Calculated properties

- KZnBiSb (space group I4/mmm): r2SCAN meta-GGA volume of the conventional unit cell 517.9 Å³, number of formula units Z 4, volume per atom 32.37 Å³